First-principles data

crystal, symmetry, case, functional, remark, result
bismuth manganese indium sulfide BiMnIn2S6, P-1, -, DFT-r2SCAN, without LO-TO splitting, highest Γ-point phonon frequency 345 cm-1
C9H10CeNO12, P-1, -, r²SCAN+rVV10, -, E_above_hull 106 meV per atom; cohesive energy E_c 5.19 eV/atom; crystal density 2.50 g/cm^3
InGa2BSb4, Pm, +1% biaxial strain in the (001) plane, DFT-PBEsol, -, lowest Γ-point phonon frequency excluding acoustic modes (imaginary reported as negative) 30.88 cm-1
Li4P2O7, P-1, -, DFT-r2SCAN, -, crystal density 2.37 g/cm^3; energy above the lowest-energy combination of other phases -4 meV per atom; cohesive energy E_c 5.08 eV/atom
monoclinic HfO2, P21/c, O 1s core level, DFT-HSE06, -, binding energy with respect to the top of the valence band 526.70 eV
MgGe2Sn2O5, Cm, -, DFT-r2SCAN, doubtful: the cell's symmetry or starting geometry may have kept it from a lower structure, directional harmonic mean hole mass ⟨1/m_h*⟩⁻¹ 1.514 m_e
barium tin lead oxide BaSnPbO3, Cc, -, MACE-MPA-0 (machine-learned potential), -, aggregate shear-wave velocity V_S 1.571 km/s; Debye temperature from elastic wave velocities 184.0 K
C12H19BiCl2N2, P-1, -, DFT-HSE06, -, calculated E_gap 4.7 eV
In4P2AsSb, P3m1, -, SOGGA, -, lowest Γ-point phonon frequency excluding acoustic modes (imaginary reported as negative) 27.36 cm-1
strontium lanthanum copper telluride SrLaCuTe3, Cmcm, -, r²SCAN+rVV10, elastically unstable, elastic stiffness constant C11 83.5 GPa; elastic stiffness constant C12 29.1 GPa; elastic stiffness constant C13 16.6 GPa; elastic stiffness constant C22 54.5 GPa; elastic stiffness constant C23 27.6 GPa; elastic stiffness constant C33 70.7 GPa
Ta-Ni-Pd compound TaNiPd2, Pmmn, -, DFT-r2SCAN, -, CIELAB lightness L* 80; CIE a* 0.00; colour coordinate b* 1; chroma C* 1
scandium indium yttrium nitride Sc2InYN4, P4mm, -, DFT-PBEsol, doubtful: two programs disagree under PBEsol, lowest Γ-point phonon frequency excluding acoustic modes (imaginary reported as negative) 107.9 cm-1